## Al1 Fe2 Mn1 in F-43m
SCAN results
remark: not the ground state
unit cell volume: 197.1 Å³
number of atoms in the cell: 16
volume per atom: 12.32 Å³

## Ag2 B1 C1 in P-6m2
DFT (r2SCAN) results
unit cell volume: 53.42 Å³
number of formula units Z: 1

## TcB3O8 in P212121
r2SCAN+rVV10 results
unit cell volume: 603.8 Å³
number of formula units Z: 4
volume per atom: 12.58 Å³

## K2Np(PO4)2 in P-3
DFT (r2SCAN) results
unit cell volume (Z = 1): 219.4 Å³